First-principles data

compound	symmetry	theory	result
PNbS4	P-6m2	PBE+D3(BJ)	volume of the unit cell (Z = 1) 108.2 Å³; volume per atom 18.03 Å³
Tl2BaO2	R-3m	DFT-LDA	volume of the unit cell (hexagonal axes, Z = 3) 317.5 Å³